Computed values

crystal  symmetry  theory  thermodynamic Gruneisen parameter (300 K)  thermal pressure coefficient at room temperature [MPa/K]  relative volume increase due to zero-point motion [% of volume]  equilibrium volume at room temperature [Å³/atom]
scandium tin oxide (Sc3SnO)  #127  r²SCAN  1.42  3.1  0.60  17.87